Calculations on CuZn2F6 [P2_1/c, #14] with r2SCAN meta-GGA yield a C_v(50 K) of 36.9 J/(mol K), a C_v(100 K) of 97.2 J/(mol K), a C_v(200 K) of 166.5 J/(mol K), a C_v(298 K) of 193.5 J/(mol K), a C_v(600 K) of 216.0 J/(mol K) and a C_v(1000 K) of 221.4 J/(mol K).
With r2SCAN meta-GGA, we obtain for Mo4Co2C [Fd-3m, #227] a C_v(50 K) of 29.4 J/(mol K), a C_v(100 K) of 86.1 J/(mol K), a C_v(200 K) of 133.7 J/(mol K), a C_v(298 K) of 151.9 J/(mol K), a C_v(600 K) of 168.0 J/(mol K) and a C_v(1000 K) of 172.2 J/(mol K).
Calculations on Na3GaS3 [P2_1/c, #14] with r2SCAN meta-GGA yield a C_v(50 K) of 51.8 J/(mol K), a C_v(100 K) of 107.8 J/(mol K), a C_v(200 K) of 149.1 J/(mol K), a C_v(298 K) of 161.7 J/(mol K), a C_v(600 K) of 171.5 J/(mol K) and a C_v(1000 K) of 173.6 J/(mol K).
Calculations on PdSnSe3 [C2/m, #12] with r2SCAN+rVV10 yield a C_v(50 K) of 47.0 J/(mol K), a C_v(100 K) of 85.0 J/(mol K), a C_v(200 K) of 111.5 J/(mol K), a C_v(298 K) of 118.5 J/(mol K), a C_v(600 K) of 123.0 J/(mol K) and a C_v(1000 K) of 124.0 J/(mol K).
Calculations on KCdZn2(BO3)2F [P-31c, #163] with r2SCAN meta-GGA yield a C_v(50 K) of 57 J/(mol K), a C_v(100 K) of 122 J/(mol K), a C_v(200 K) of 191 J/(mol K), a C_v(298 K) of 230 J/(mol K), a C_v(600 K) of 286 J/(mol K) and a C_v(1000 K) of 308 J/(mol K).
Calculations on pyrostilpnite Ag3SbS3 with r2SCAN meta-GGA yield a C_v(50 K) of 78.4 J/(mol K), a C_v(100 K) of 119.7 J/(mol K), a C_v(200 K) of 154.7 J/(mol K), a C_v(298 K) of 164.5 J/(mol K), a C_v(600 K) of 172.2 J/(mol K) and a C_v(1000 K) of 173.6 J/(mol K). As measured, Ag3SbS3 (pyrargyrite, R3c) has a heat capacity of 172 J/(mol K) (323 K).
With r2SCAN meta-GGA, we obtain for CuP2 [P21/c] a C_v(50 K) of 13.5 J/(mol K), a C_v(100 K) of 32.7 J/(mol K), a C_v(200 K) of 54.9 J/(mol K), a C_v(298 K) of 64.2 J/(mol K), a C_v(600 K) of 72.0 J/(mol K) and a C_v(1000 K) of 73.8 J/(mol K). In the lab, it shows a heat capacity of 71.1 J/(mol K) (298 K).
With r2SCAN+U, we obtain for LuCrO4 [I4122] a C_v(50 K) of 19.2 J/(mol K), a C_v(100 K) of 52.8 J/(mol K), a C_v(200 K) of 92.4 J/(mol K), a C_v(298 K) of 112.8 J/(mol K), a C_v(600 K) of 136.8 J/(mol K) and a C_v(1000 K) of 144.6 J/(mol K).
With r2SCAN meta-GGA, we obtain for Li2O2 [P-62m, #189] a C_v(50 K) of 3.6 J/(mol K), a C_v(100 K) of 20.4 J/(mol K), a C_v(200 K) of 55.2 J/(mol K), a C_v(298 K) of 73.2 J/(mol K), a C_v(600 K) of 91.6 J/(mol K) and a C_v(1000 K) of 96.4 J/(mol K). In experiments on Li2O2 (P63/mmc), the heat capacity is 70.67 J/(mol K) (298 K).
With r2SCAN meta-GGA, we obtain for CsZn2(BO3)Cl2 [R32, #155] a C_v(50 K) of 64.8 J/(mol K), a C_v(100 K) of 109.8 J/(mol K), a C_v(200 K) of 152.1 J/(mol K), a C_v(298 K) of 173.7 J/(mol K), a C_v(600 K) of 204.3 J/(mol K) and a C_v(1000 K) of 216.0 J/(mol K).
With r2SCAN meta-GGA, we obtain for mcbirneyite (Cu3V2O8) a C_v(50 K) of 43 J/(mol K), a C_v(100 K) of 108 J/(mol K), a C_v(200 K) of 194 J/(mol K), a C_v(298 K) of 240 J/(mol K), a C_v(600 K) of 296 J/(mol K) and a C_v(1000 K) of 313 J/(mol K).
Calculations on Li4SrN2 [I4_1/amd, #141] with r2SCAN meta-GGA yield a C_v(50 K) of 15.4 J/(mol K), a C_v(100 K) of 47.6 J/(mol K), a C_v(200 K) of 104.3 J/(mol K), a C_v(298 K) of 133.7 J/(mol K), a C_v(600 K) of 162.4 J/(mol K) and a C_v(1000 K) of 170.1 J/(mol K).